Simulation summary

| formula | space group | case | theory | remark | result |
|---|---|---|---|---|---|
| K5TaO4Cl2 | Amm2 | - | r2SCAN | - | ΔE_hull 53 meV atom⁻¹; cohesive energy (E_coh) 4.51 eV/atom; theoretical density 3.06 g/cc; formation energy per atom including spin-orbit coupling -2.332 eV/atom |
| HgCd2SeS2 | Cmc21 | F on Se's site, in the growth that favours it most | r2SCAN+rVV10 with HSE06 band edges | - | defect formation energy with EF halfway between the VBM and CBM 0.57 eV |
| Nb2Ru5AlSi2 | P4/mbm | - | r2SCAN | - | reflectance at 450 nm 52 %; reflectance at 550 nm 49 %; reflectance at 633 nm 53 %; reflectance at 650 nm 53 % |
| LiBaBi | P63/mmc | at 600 K | r2SCAN+rVV10 | - | lattice thermal conductivity κL 1.3 W/mK; phonon thermal conductivity of the isotopically pure crystal 1.3 W/mK; lattice thermal conductivity at a grain size of 100 nm 1.1 W/mK; lattice thermal diffusivity αL 1.1 mm²/s; isochoric volumetric heat capacity 1.24 MJ/(m³ K); heat-capacity-weighted mean anharmonic linewidth relative to frequency (%) 2.9 |
| Sr2BN2F | Pnma | (001) surface, ending in Sr over N | r2SCAN | - | change in distance of the outermost Sr atoms from the slab midplane on relaxation -0.20 Å |
| Nb5Se4 | I4/m | +3% biaxial strain in the (110) plane | GFN1-xTB (tight binding) | - | electronic density of states near the Fermi level (within about 0.2 eV) 1.731 states/eV per atom |
| MgBi2 | P4/nmm | - | r2SCAN+rVV10 | - | L* (CIELAB colour) 83; CIE a* 3; CIELAB b* 4; chroma in the CIE L*a*b* colour space 5 |
| Ti4AuAsN2 | P-6m2 | - | r2SCAN+D3(BJ)-ATM | - | electronic density of states near the Fermi level (within about 0.2 eV) 0.421 states/eV per atom |
| Sr8CaP6 | R-3 | - | HSE06 with spin–orbit coupling | - | intrinsic thermopower at 600 K -64 μV/K; intrinsic thermopower at 900 K -85 μV/K |
| C12H9Cl4NO2 | P-1 | - | r2SCAN+rVV10 | - | Vzz at the N nucleus -6.69 ×10²¹ V/m²; EFG asymmetry parameter η at the N site 0.10; N quadrupolar coupling constant CQ (absolute value) 3.31 MHz; frequency of the uppermost N NQR line 2.56 MHz |
| tetragonal Sn(110)/cubic Fe(100) interface, fit 2 | - | - | r2SCAN+rVV10 | - | work per unit area to separate the interface into two free surfaces 2.23 J m⁻²; shortest distance across the interface 2.61 Å; contact potential difference (CPD) 0.752 eV |
| Y5Co | C2/m | - | r2SCAN | - | incompressibility 43 GPa |
| Lu2ZrO5 | Cmcm | - | r2SCAN | - | mean phonon frequency ⟨ω⟩ for Lu atoms 145 cm⁻¹; mean phonon frequency ⟨ω⟩ for Zr atoms 233 cm⁻¹; mean phonon frequency ⟨ω⟩ for O atoms 425 cm⁻¹ |
| AgMg2AlTe4 | I-42m | (102) surface | r2SCAN+rVV10 | - | surface formation energy 0.47 J m⁻² |
| Cu2ZnIn2S5 | Cm | - | r2SCAN with spin–orbit coupling | The undoped crystal's own electrons and holes change the coefficient by 10 μV/K or more up to 10¹⁹ per cm³ at 600 K and up to 10²⁰ at 900 K, and the second set's often at heavier doping and lower temperature too. Those values, of which some even have their sign reversed, hang on the gap, and on giving electrons and holes the same relaxation time. r2SCAN usually makes a gap too narrow. HSE06 gives these bands a gap of 1.17 eV | intrinsic σ/τ at room temperature 0.0048 ×10¹⁸ per Ω m s; intrinsic σ/τ at 600 K 0.22 ×10¹⁸ per Ω m s; intrinsic σ/τ at 900 K 0.91 ×10¹⁸ per Ω m s |
| TiRuGe | Ima2 | - | r2SCAN with spin–orbit coupling | The undoped crystal's own electrons and holes change the coefficient by 10 μV/K or more up to 10²¹ per cm³ at 300 K, up to 10²¹ at 600 K and up to 10²¹ at 900 K, and the second set's often at heavier doping and lower temperature too. Those values, of which some even have their sign reversed, hang on the overlap, and on giving electrons and holes the same relaxation time. HSE06 gives these bands no gap | intrinsic thermopower at room temperature with a scattering rate proportional to the density of states 10 μV/K; intrinsic thermopower at 600 K with a scattering rate proportional to the density of states -2 μV/K; intrinsic thermopower at 900 K with a scattering rate proportional to the density of states -10 μV/K |